Formula  Space group  Case  Theory  Result  observed
tetragonal intermetallic CoNi  P4/nmm, #129  -  PBEsol+DMFT  linear specific heat coefficient γ 38.46 mJ/(mol K²)  -
ZrGa3  I4/mmm  spin-orbit: if heavy  r2SCAN with the coupling to phonons  Sommerfeld coefficient γ (r2SCAN, SOC-corrected where applicable) 3.18 mJ/(mol K²)  ZrGa3 (tetragonal, I4/mmm): Sommerfeld coefficient = 2.5 mJ/(mol K²)
Ba2MgPd2  R-3m  -  r2SCAN+rVV10  distance to the convex hull 49 meV atom⁻¹; E_coh per atom 3.51 eV/atom; D(E_F) 0.47 per eV per atom; γ_band 5.50 mJ/(mol K²); density ρ 4.86 g/cm^3  -
tetragonal intermetallic Sr2PtZn3Sn4  P-4m2, #115  -  DFT (r2SCAN)  distance to the convex hull 59 meV atom⁻¹; E_coh per atom 3.15 eV/atom; D(E_F) 0.34 per eV per atom; γ_band 7.9 mJ/(mol K²); density ρ 7.20 g/cm^3; formation energy per atom including spin-orbit coupling -0.471 eV/atom  -
tetragonal LaCoCuP2 (lanthanum cobalt copper phosphide)  I-4m2, #119  -  DFT (r2SCAN)  distance to the convex hull 75 meV atom⁻¹; E_coh per atom 4.72 eV/atom; D(E_F) 0.34 per eV per atom; γ_band 4.00 mJ/(mol K²); density ρ 6.42 g/cm^3  -
Mg2Rh  I4/mmm  -  DFT (r2SCAN)  distance to the convex hull 0.0 meV atom⁻¹; E_coh per atom 3.38 eV/atom; D(E_F) 0.30 per eV per atom; γ_band 2.10 mJ/(mol K²); density ρ 4.97 g/cm^3  -
trigonal Cr6O (chromium oxide)  P-31m, #162  -  PBEsol+DMFT  linear specific heat coefficient γ 24.906 mJ/(mol K²)  -
orthorhombic ordered Cs0.75Na0.25Pb  Cmcm, #63  -  DFT (r2SCAN)  isochoric heat capacity C_V at T = 50 K 37.4 J/(mol K); isochoric heat capacity C_V at T = 100 K 45.6 J/(mol K); isochoric heat capacity C_V at T = 200 K 48.6 J/(mol K); isochoric heat capacity C_V at T = 298 K 49.4 J/(mol K); isochoric heat capacity C_V at T = 600 K 49.8 J/(mol K); isochoric heat capacity C_V at T = 1000 K 49.8 J/(mol K)  -